DFT results

r2SCAN meta-GGA run on Sc-Zr-Bi compound ScZrBi2 (P-3m1), (10-10) surface (remark: on (10−10), with the saddle 0.18 eV below the gas) finished: barrier to splitting gaseous NH3 in r2SCAN = 0.00 eV
r2SCAN meta-GGA run on C15 HfNi2(311) surface (remark: on (311), with the saddle 0.75 eV below the gas) finished: barrier to splitting gaseous NH3 in r2SCAN = 0.00 eV
r2SCAN meta-GGA run on Nb4BeC2 (niobium beryllium carbide) (C2/m), (101) surface (remark: on (101), with the saddle 0.52 eV below the gas) finished: barrier to splitting gaseous NH3 in r2SCAN = 0.00 eV